When Sn4Pt (space group Ccce) is calculated with r2SCAN, the conventional cell volume is 478.2 Å³, the number of formula units Z is 4 and the volume per atom is 23.91 Å³.
When NaCl-type LaN is calculated with PBE, the unit-cell volume is 149.8 Å³ and the number of atoms in the cell is 8.
We ran HSE06 on YSrNO (space group P4/mmm) and found that its volume of the unit cell (4 atoms) is 63.12 Å³.
When Zr4WZn3 (space group P4/mmm) is calculated with r2SCAN, the volume of the conventional unit cell (8 atoms) is 148.8 Å³.